We ran DFT-PBEsol on RhPd3 (Pmmm) (remark: doubtful; another spin order may be lower) and found that its net moment is 0.76 μB per formula unit.

When Zr12Si8SeS3 (P21/m) is calculated with DFT (r2SCAN), the net moment is 0.00 μB per formula unit.